Crystal  Space group  Functional  Remark  E_onset (direct absorption, α = 1/μm) [eV]  Theoretical E_onset − E_g [eV]  E_onset (direct absorption, α = 10/μm) [eV]  Direct absorption coefficient at 589 nm [per μm]  Ideal solar cell efficiency for a 0.5 μm thick absorber with direct absorption only [%]
ThCs2Cl4F2  C2/m, No. 12  r2SCAN+rVV10 shifted to the HSE06 gap  -  6.66  0.16  6.82  0.00  0.0
Li4CrO4  Cmcm  r2SCAN+U shifted to the HSE06 gap  -  3.60  0.27  3.69  0.00  0.8
CaRbI3  Cmcm, No. 63  r2SCAN shifted to the HSE06 gap + spin-orbit coupling  -  4.74  0.39  5.42  0.00  0.0
C10H18FNO3  P21, No. 4  r2SCAN+rVV10 shifted to the HSE06 gap  -  6.64  0.10  6.87  0.00  0.0
TaTiLaO6  C2, No. 5  r2SCAN shifted to the HSE06 gap  -  5.32  0.15  5.43  0.00  0.0
Na3NpO4(OH)2·2H2O  P21/c  r2SCAN shifted to the HSE06 gap + spin-orbit coupling  -  3.39  0.08  4.03  0.00  1.1
K2TlBr3  Immm  r2SCAN+rVV10 shifted to the HSE06 gap  -  4.47  0.03  4.49  0.00  0.0
LiErO2  I41/amd  r2SCAN shifted to the HSE06 gap  4f levels left out  6.05  0.09  6.89  0.00  0.0